DFT results

* CuPt8Fe2 (#12): r2SCAN density of states at the Fermi level 0.70 per eV per atom
* AlHfNi2 (#194): r2SCAN density of states at the Fermi level 0.61 per eV per atom
* RhMgSc2 (#123): r2SCAN density of states at the Fermi level 0.68 per eV per atom
* ZnCuRhMn (#119): r2SCAN density of states at the Fermi level 0.18 per eV per atom